First-principles data

Formula, Symmetry, Case, Functional, Coefficient of the T-linear term in the electronic heat capacity [mJ/(mol K²)]
Co5Al, P-62m, "(10-10) surface, 3.7 Å film", PBEsol+DMFT, 177.18
WNiP, P-62m, -, PBEsol+DMFT, 6.843
trigonal Hf2MoSiC4, "P3m1, No. 156", -, PBEsol+DMFT, 8.528
VCr2InB4, Pmmm, -, PBEsol+DMFT, 12.024